Calculations on monoclinic C$_{11}$H$_{9}$BrN$_{4}$S (Pc, no. 7) with r2SCAN+rVV10 yield an average partial charge on carbon by Bader partitioning of 0.21 e, an average partial charge on hydrogen by Bader partitioning of 0.08 e, an average partial charge on nitrogen by Bader partitioning of -0.81 e, an average partial charge on sulfur by Bader partitioning of 0.27 e and an average partial charge on bromine by Bader partitioning of -0.10 e.